DFT results

Compound	Space group	System	Theory	Remark	Result
ZrTi₂O₆	P1	-	DFT-r2SCAN	-	static relative permittivity 53.9
hexagonal CdS(11-20)/monoclinic ScNbO₄(010) interface	-	-	r2SCAN+rVV10 with HSE06 band edges	-	valence band offset (CdS relative to ScNbO₄) 1.61 eV; conduction band offset (CdS relative to ScNbO₄) -1.33 eV
Nb₃C₂	R-3c	lattice fixed to that of Zr₃C₂	DFT-PBEsol	doubtful	room-temperature resistivity 104.9 μΩ-cm
Ag₃Zn₇Al	P3m1	-	DFT-r2SCAN	-	real part of the dielectric function at 633 nm -26; imaginary part of the dielectric constant at a wavelength of 633 nm 25
La₆SnP₄	Cmcm	-	r2SCAN+rVV10	-	principal component of the electric field gradient at the tin site -2.12 ×10²¹ V/m²; asymmetry parameter of the electric field gradient at Sn 0.99
MgLa2SnO6	R-3	+2.4% uniaxial strain along [0001]	optPBE-vdW	-	lowest zone-center optical phonon frequency (negative if imaginary) -52.35 cm^-1
MnGe(BO₃)₂	R-3	evaluated at temperature T = 300 K	r2SCAN+U	-	κL along a in a single 100 nm grain 9.7 W/m·K; phonon thermal conductivity in the b direction inside one 100 nm grain 9.7 W/m·K; κL along c in a single 100 nm grain 5.2 W/m·K
Cs₄B₂O₅	Cm	-	DFT-HSE06	-	calculated band gap 4.04 eV